Aluminum at the silicon position (Al_Si) in moissanite-6H (silicon carbide) (2a site (0, 0, 0), most favorable growth conditions for the defect) was studied in r²SCAN with HSE06 band edges (remark: further charges may be stable), where its defect formation energy with E_F halfway between the VBM and CBM equals 0.72 eV.
InGa5Sb6 (space group R3) (+2% biaxial (0001) strain at constant perpendicular cell length) was studied in PBEsol, where its energy relative to the unstrained structure equals 8.682 meV per atom and its average in-plane normal stress (+ tensile, − compressive) equals 2.238 GPa.
HfTa2C3 (space group P63/mcm) was studied in r2SCAN, where its ΔE_f equals -0.80 eV/atom.
Within r2SCAN, Na3CeRh2Se6 (space group C2/m) is found to have a Fermi-level DOS projected onto Ce 5d orbitals (per eV per Ce atom) of 0.021, a Fermi-level DOS projected onto Ce 4f orbitals (per eV per Ce atom) of 3.03, a Fermi-level DOS projected onto Rh 4d orbitals (per eV per Rh atom) of 0.15 and a Fermi-level DOS projected onto Se 4p orbitals (per eV per Se atom) of 0.036.